Simulation summary

According to r2SCAN, TaB4 (P63/mmc) has a unit cell volume of 87.23 Å³ and a number of formula units Z of 2.
According to MACE-MPA-0 (machine-learned potential), Bi (P4/nmm) has a unit cell volume (2 atoms) of 69.58 Å³.
According to PET-OMAD-S (machine-learned potential), CdMgO2 (I-42d) has a unit cell volume of 222.0 Å³, a number of formula units Z of 4 and a volume per atom of 13.88 Å³.
At the r2SCAN level, SnPd4Mn3 (I4/mmm) shows a unit cell volume of 249.0 Å³ and a number of formula units Z of 2.
At the r2SCAN level, Zn2Rh4ZrHf (P4/mmm) shows a unit cell volume of 121.7 Å³ and a number of formula units Z of 1.
According to CHGNet 0.3.0 (machine-learned potential), CoNa5SO2 (P4/mmm) has a unit cell volume (9 atoms) of 171.2 Å³.
At the r2SCAN level, GaCuBa (C2/m) shows a unit cell volume of 322.0 Å³ and a number of formula units Z of 4.
According to r2SCAN+U, manganese chloride (P42/nmc) has a unit cell volume (Z = 2) of 163.2 Å³.
At the PET-OMat-S (machine-learned potential) level, zirconium dodecaboride (Fm-3m) shows a unit cell volume of 405.9 Å³ and a number of atoms in the cell of 52.
According to MS-B86bl, AlTaSi (P3212) has a unit cell volume of 139.1 Å³ and a number of formula units Z of 3.
At the r2SCAN level, CdZn3Te4 (P-43m) shows a unit cell volume (8 atoms) of 241.2 Å³.
At the r2SCAN level, AlIn2P2As (P3m1) shows a unit cell volume (Z = 2) of 296.7 Å³ and a volume per atom of 24.72 Å³.
According to EAM (force field), PdCo5Fe (R3m) has a unit cell volume (hexagonal axes) of 249.1 Å³ and a number of atoms in the cell of 21.
At the r2SCAN level, TiNb4Rh5 (P4/mmm) shows a unit cell volume of 154.5 Å³ and a number of formula units Z of 1.
According to r2SCAN+U, monoclinic copper(II) oxide has a unit cell volume of 85.84 Å³ and a number of atoms in the cell of 8.
At the r2SCAN+rVV10 level, Na3LaI3Br3 (P21/c) shows a unit cell volume (40 atoms) of 1307 Å³ and a volume per atom of 32.68 Å³.
According to PET-MAD-S 1.6 (machine-learned potential), Al2Cu2Ag (P4/mbm) has a unit cell volume (Z = 2) of 141.7 Å³ and a volume per atom of 14.17 Å³.
According to r2SCAN+rVV10, Re3TlTe4Cl2 (I-4m2) has a unit cell volume of 1136 Å³ and a number of formula units Z of 4.
According to PBEsol, Mn2Ti3ZrSc2P4 (Cm) has a unit cell volume of 710.2 Å³ and a number of formula units Z of 4.
According to r2SCAN, CrW3O12 (Cm) has a unit cell volume (32 atoms) of 439.1 Å³ and a volume per atom of 13.72 Å³.
At the PET-OMat-S (machine-learned potential) level, WSiO4 (Cmmm) shows a unit cell volume of 120.6 Å³, a number of formula units Z of 2 and a volume per atom of 10.05 Å³.
According to PET-OMat-S (machine-learned potential), La2AsTe (R-3m) has a unit cell volume (hexagonal axes, 12 atoms) of 381.9 Å³.
According to PET-OMAD-S (machine-learned potential), Pt3Sb (I4/mmm) has a unit cell volume (16 atoms) of 264.0 Å³ and a volume per atom of 16.50 Å³.
According to BLYP+D3(BJ), Zn8SeTe7 (P-4m2) has a unit cell volume of 434.4 Å³ and a number of formula units Z of 1.